Computed values

Compound  Symmetry  Functional  Total magnetic moment per atom [μB per atom]
Cd2SiO4  Fd-3m  DFT-r2SCAN  0.0